Simulation summary

InGa3Al6As6Sb4 [C2, no. 5] / PBEsol / unit cell volume: 1033 Å³ / number of atoms in the cell: 40